Simulation summary

Formula; Symmetry; System; Functional; Result
Li8Nb2O9; P-1; interstitial O, in the growth that favours it most; r2SCAN with HSE06 band edges; formation energy with Fermi level in mid gap 1.34 eV
tetragonal YPdSb2; P4/nmm; -; r²SCAN; states at Fermi level with spin-orbit coupling 0.55 per eV per atom
Y4NiS3; P2/c; -; r²SCAN; "unscreened plasma energy of free electrons 1.93 eV; least unscreened plasma energy over polarisations 1.65 eV; lowest plasmon 16.73 eV; sunlight absorbed by an opaque piece 56 %; daylight through a 10 nm film 49 %; width of hyperbolic range 0.00 eV"
cubic Ir3GaC; Pm-3m; -; SOGGA; "Poisson's ratio (Hill average) 0.417; longitudinal speed of sound in a polycrystal 4.688 km/s; transverse speed of sound in a polycrystal 1.764 km/s; elastic Debye temperature 252.2 K"
hexagonal Ag6ZnGa; P-6m2; -; GGA-PBEsol; "reflectance at 589 nm 81.49 %; refractive index at 589 nm 0.925; extinction coefficient at 589 nm 4.035; extinction coefficient at 193 nm 1.531"
monoclinic CaCuP4O12; C2/c; -; r²SCAN; hydrostatic bulk modulus 29.7 GPa
tetragonal LaRuIrB2; I-4m2; -; r²SCAN; "unscreened plasma energy of free electrons 2.98 eV; least unscreened plasma energy over polarisations 2.77 eV; lowest plasmon 13.52 eV; sunlight absorbed by an opaque piece 56 %; daylight through a 10 nm film 32 %; width of hyperbolic range 0.00 eV"
monoclinic K2CdBr2Cl2; C2/m; -1.5% biaxial strain in the (001) plane; PET-OMAD-S (machine-learned potential); volume 29.4 Å³/atom
NaCl-type ThP(100) deposited on cubic BN(100); -; -; r2SCAN+rVV10; "shortest distance across 2.28 Å; interface dipole -3.91 eV"
trigonal LaScNi2As2; P-3m1; -; r²SCAN; "mean Bader basin volume (La) 21.6 Å³; mean Bader basin volume (Sc) 10.6 Å³; mean Bader basin volume (Ni) 15.3 Å³; mean Bader basin volume (As) 22.4 Å³"
monoclinic Hf2AgGa3; Cm; -; r²SCAN; "field gradient Vzz (Ag) 5.10 ×10²¹ V/m²; field gradient's asymmetry (Ag) 0.64"
high-temperature clinoenstatite (MgSiO3); -; -; r²SCAN; "mean Bader basin volume (Mg) 4.8 Å³; mean Bader basin volume (Si) 2.8 Å³; mean Bader basin volume (O) 15.4 Å³"